DFT results

crystal & space group & method & result \\
\hline
Sc$_2$Te$_5$S & Cm & rev-vdW-DF2 & cell volume V (32 atoms) 862.2 Å³ \\
sodium calcium scandium oxide NaCa$_2$ScO$_4$ & Cm & r2SCAN+rVV10 & cell volume V (Z = 2) 200.6 Å³ \\
Li-Mg-Ag compound LiMg$_3$Ag & Cmcm & r2SCAN & volume of the unit cell (20 atoms) 382.0 Å³ \\
lanthanum gold oxide La$_5$Au$_2$O$_2$ & Fmmm & r2SCAN+rVV10 & unit cell volume (Z = 8) 1890 Å³ \\
MgSn$_4$S$_3$Se$_2$ & Cm & SevenNet-0 (machine-learned potential) & unit cell volume 501.2 Å³; number of formula units Z 2; volume per atom 25.06 Å³ \\
Ti-Co-Al compound TiCo$_2$Al$_2$ & R3m & PET-OMat-S (machine-learned potential) & volume of the unit cell (hexagonal axes) 201.2 Å³; number of atoms in the cell 15; volume per atom 13.41 Å³ \\
sodium lithium selenide NaLiSe & F-43m & PET-OMAD-S (machine-learned potential) & cell volume V 266.1 Å³; number of formula units Z 4; volume per atom 22.17 Å³ \\
Ti-Ni-Cu compound TiNi$_4$Cu & F-43m & HISS & unit-cell volume (24 atoms) 275.4 Å³ \\